DFT results

| Compound | Symmetry | Case | Functional | Largest shift of a host atom [Å] |
|---|---|---|---|---|
| In2Zn3Ge3N8 | Cmm2 | neutral interstitial Ge, 32-atom cell | r2SCAN | 1.921 |